Calculated properties

crystal, space group, method, calculated onset above band gap [eV], onset of direct absorption at 10 per μm [eV], direct absorption at 589 nm [per μm], efficiency of an ideal solar cell 0.5 μm thick by direct absorption [%]
rhombohedral Ag2OsBr6, No. 148, r²SCAN+rVV10 shifted to the HSE06 gap, 0.02, 1.28, 31, 32.8
rhombohedral KBiTe2, No. 166, r²SCAN+rVV10 shifted to the HSE06 gap, 0.25, 2.13, 7.5, 20.6